Calculated properties

GexTi1−xO2 (x = 0.619) (P42/mnm), random-alloy phase by r2SCAN → alloy formation energy relative to the end members 21.9 meV per atom, solid-solution interaction parameter W 0.279 eV per shared site, calculated density 5.41 g/cc, deviation from Vegard's law, (V − V_Vegard)/V_Vegard 0.3 %
CdxSn1−xS (x = 0.625) (P63mc), random-alloy phase by r2SCAN+rVV10 (remark: The cell didn't keep the structure that is given, since its atoms moved up to 1.9 Å from their sites and it was strained by 5%, so its values are those of a distorted form) → alloy formation energy relative to the end members 11.6 meV per atom, solid-solution interaction parameter W 0.099 eV per shared site, calculated density 4.74 g/cc, deviation from Vegard's law, (V − V_Vegard)/V_Vegard -4.7 %
AlxRu1−xAs (x = 0.867) (F-43m), random-alloy phase by r2SCAN → alloy formation energy relative to the end members 84.2 meV per atom, solid-solution interaction parameter W 1.458 eV per shared site, calculated density 4.10 g/cc, deviation from Vegard's law, (V − V_Vegard)/V_Vegard 0.7 %
ZnTe0.756S0.244 (F-43m), random alloy by r2SCAN+rVV10 → alloy formation energy relative to the end members 35.6 meV per atom, solid-solution interaction parameter W 0.385 eV per shared site, calculated density 5.48 g/cc, deviation from Vegard's law, (V − V_Vegard)/V_Vegard -0.2 %
HgSe1−xTex (x = 0.381) (P3221), random-alloy phase by r2SCAN+rVV10 → alloy formation energy relative to the end members 9.6 meV per atom, solid-solution interaction parameter W 0.081 eV per shared site, calculated density 8.83 g/cc, deviation from Vegard's law, (V − V_Vegard)/V_Vegard 0.7 %
CrxMn1−xSi (x = 0.5) (P213), random-alloy phase by r2SCAN → alloy formation energy relative to the end members -3.2 meV per atom, solid-solution interaction parameter W -0.026 eV per shared site, spin magnetisation per atom 0.74 μB/atom, calculated density 5.66 g/cc, deviation from Vegard's law, (V − V_Vegard)/V_Vegard -0.9 %
SrxBa1−xNbO3 (x = 0.5) (Pm-3m), random-alloy phase by r2SCAN → alloy formation energy relative to the end members 0.7 meV per atom, solid-solution interaction parameter W 0.013 eV per shared site, calculated density 6.25 g/cc, deviation from Vegard's law, (V − V_Vegard)/V_Vegard -0.1 %
Cu0.125Ag0.875GaS2 (I-42d), random alloy by r2SCAN → alloy formation energy relative to the end members 5.9 meV per atom, solid-solution interaction parameter W 0.216 eV per shared site, calculated density 4.64 g/cc, deviation from Vegard's law, (V − V_Vegard)/V_Vegard -0.1 %
NixMg1−xPdF6 (x = 0.5) (R-3), random-alloy phase by r2SCAN+U → alloy formation energy relative to the end members 0.3 meV per atom, solid-solution interaction parameter W 0.011 eV per shared site, spin magnetisation per atom 0.13 μB/atom, calculated density 4.59 g/cc, deviation from Vegard's law, (V − V_Vegard)/V_Vegard -0.1 %
SixTc1−xC (x = 0.933) (F-43m), random-alloy phase by r2SCAN → alloy formation energy relative to the end members 74.5 meV per atom, solid-solution interaction parameter W 2.393 eV per shared site, spin magnetisation per atom 0.03 μB/atom, calculated density 3.53 g/cc, deviation from Vegard's law, (V − V_Vegard)/V_Vegard 0.6 %
LaxSc1−xVO4 (x = 0.875) (I41/amd), random-alloy phase by r2SCAN → alloy formation energy relative to the end members 16.3 meV per atom, solid-solution interaction parameter W 0.892 eV per shared site, calculated density 4.54 g/cc, deviation from Vegard's law, (V − V_Vegard)/V_Vegard 0.1 %
PbxSn1−xS (x = 0.636) (Fm-3m), random-alloy phase by r2SCAN+rVV10 → alloy formation energy relative to the end members 2.4 meV per atom, solid-solution interaction parameter W 0.020 eV per shared site, calculated density 6.67 g/cc, deviation from Vegard's law, (V − V_Vegard)/V_Vegard 1.4 %